First-principles data

| Formula | Symmetry | Case | Functional | Emission width at 300 K (electron capture at charge +1) [eV] |
|---|---|---|---|---|
| BaGe2 | Pnma | Ge vacancy, site 4c at 0.42 0.25 0.59 | r2SCAN with HSE06 band edges | 0.22 |